| formula | symmetry | method | result |
|---|---|---|---|
| TiN | Pm-3m | MACE-MPA-0 (machine-learned potential) | unit cell volume 70.25 Å³; number of atoms in the cell 6 |
| TlK<sub>2</sub>Sb | P6<sub>3</sub>/mmc | r²SCAN | volume of the unit cell (8 atoms) 308.1 Å³ |
| tistarite (Ti<sub>2</sub>O<sub>3</sub>) | - | LDA | volume of the conventional unit cell (hexagonal axes) 297.2 Å³; number of formula units Z 6 |
| CrTiGe | I4/mmm | r²SCAN | unit cell volume (12 atoms) 182.8 Å³; volume per atom 15.23 Å³ |
| FeW<sub>3</sub>B<sub>8</sub> | P3m1 | PBE | cell volume V 106.5 Å³; number of formula units Z 1; volume per atom 8.878 Å³ |
| YIr3Si7 | R-3c | r²SCAN | volume of the unit cell (hexagonal axes) 1003 Å³; number of atoms in the cell 66 |
| GaSc<sub>3</sub>N<sub>4</sub> | P6<sub>3</sub>mc | PET-OMAD-S (machine-learned potential) | cell volume V (16 atoms) 202.0 Å³ |
| NaBaFe2O6 | Fm-3m | r²SCAN | volume of the unit cell (Z = 4) 450.8 Å³; volume per atom 11.27 Å³ |
| LiAlHf2N4 | Pc | r²SCAN | conventional cell volume (16 atoms) 187.8 Å³ |
| W5Mn | Cmmm | r²SCAN | conventional cell volume (12 atoms) 184.9 Å³ |
| Li2InAlS4 | I-42m | HSE06 | volume of the unit cell 336.3 Å³; number of atoms in the cell 16 |
| CaSbO<sub>3</sub> | C2/m | HSE06 | unit cell volume 270.2 Å³; number of formula units Z 4; volume per atom 13.51 Å³ |
| Ga<sub>3</sub>AuBa | I4mm | r²SCAN | cell volume V (Z = 2) 226.1 Å³ |
| PdRbCsCl<sub>4</sub> | Pmmm | r²SCAN | cell volume (7 atoms) 246.4 Å³ |
| S | P3<sub>1</sub>21 | PBE+D3(BJ) | conventional cell volume 69.45 Å³; number of atoms in the cell 3; volume per atom 23.15 Å³ |
| CoCl<sub>2</sub> | Pbcn | PBE | unit cell volume 235.3 Å³; number of formula units Z 4 |
| Rh<sub>12</sub>ZrHfY<sub>2</sub> | I4/mmm | PET-OMat-S (machine-learned potential) | cell volume V (32 atoms) 509.7 Å³ |
| YGa2AlN4 | Pmm2 | r2SCAN+D3(BJ) | unit cell volume (Z = 1) 99.19 Å³; volume per atom 12.40 Å³ |
| BaIr2Sb2 | P21/m | r²SCAN | cell volume V 232.5 Å³; number of atoms in the cell 10 |
| NbTe<sub>4</sub> | P4/mcc | PBE | volume of the conventional unit cell (Z = 2) 301.4 Å³ |
| Sn<sub>2</sub>CdHf<sub>9</sub> | P4/mmm | r²SCAN | conventional cell volume 256.9 Å³; number of atoms in the cell 12 |
| Bi<sub>4</sub>STe<sub>4</sub>Se | Cm | PET-MAD-S 1.6+D3(BJ) (machine-learned potential) | cell volume V (20 atoms) 645.8 Å³; volume per atom 32.29 Å³ |
| NaSrCoH6 | F-43m | vdW-DF-C09 | unit cell volume (Z = 4) 370.5 Å³; volume per atom 10.29 Å³ |
| 15R-SiC | R3m | LDA | cell volume V (hexagonal axes) 311.7 Å³; number of formula units Z 15 |
| HfAuGa | F-43m | HSE06 | cell volume 240.1 Å³; number of formula units Z 4 |
| rhombohedral NbKO<sub>3</sub> | - | MACE-MPA-0 (machine-learned potential) | cell volume V (hexagonal axes, 15 atoms) 205.9 Å³ |
| AgCuGa | P-6m2 | PBEsol | volume of the unit cell 43.53 Å³; number of atoms in the cell 3; volume per atom 14.51 Å³ |
| AlB<sub>2</sub> | P6/mmm | r²SCAN | conventional cell volume (Z = 1) 25.35 Å³ |
| Ti3AlC2 | P63/mmc | revPBE | unit-cell volume (Z = 2) 155.4 Å³ |
| ZrSc<sub>4</sub>N<sub>4</sub> | I4/m | r²SCAN | unit-cell volume (Z = 2) 232.7 Å³ |
| Hf4Se3S5 | Cm | PBE+D3(BJ) | unit-cell volume 545.8 Å³; number of atoms in the cell 24; volume per atom 22.74 Å³ |
| h-BN | P6<sub>3</sub>/mmc | LDA | unit cell volume 34.38 Å³; number of formula units Z 2; volume per atom 8.594 Å³ |